TaGe2 (space group P6222) was studied in r2SCAN, where its a-axis thermal pressure coefficient at 300 K equals 4.4 MPa/K, its thermal pressure coefficient along the b axis at 300 K equals 4.4 MPa/K and its compressive thermal stress along c per unit temperature rise in a fixed cell at 300 K equals 5.1 MPa/K.
Within r2SCAN, Y2MgCu2 (space group P4/mbm) is found to have an a-axis thermal pressure coefficient at 300 K of 2.5 MPa/K, a thermal pressure coefficient along the b axis at 300 K of 2.5 MPa/K and a compressive thermal stress along c per unit temperature rise in a fixed cell at 300 K of 2.9 MPa/K.
Within r2SCAN, Sn7GeO16 (space group Immm) is found to have an a-axis thermal pressure coefficient at 300 K of 2.2 MPa/K, a thermal pressure coefficient along the b axis at 300 K of 2.3 MPa/K and a compressive thermal stress along c per unit temperature rise in a fixed cell at 300 K of 2.8 MPa/K.
Ba3Nb2O7 (space group I4/mmm) was studied in r2SCAN, where its a-axis thermal pressure coefficient at 300 K equals 3.7 MPa/K, its thermal pressure coefficient along the b axis at 300 K equals 3.7 MPa/K and its compressive thermal stress along c per unit temperature rise in a fixed cell at 300 K equals 3.4 MPa/K.
Within r2SCAN, Nb3Au2 (space group I4/mmm) is found to have an a-axis thermal pressure coefficient at 300 K of 4.5 MPa/K, a thermal pressure coefficient along the b axis at 300 K of 4.5 MPa/K and a compressive thermal stress along c per unit temperature rise in a fixed cell at 300 K of 5.4 MPa/K.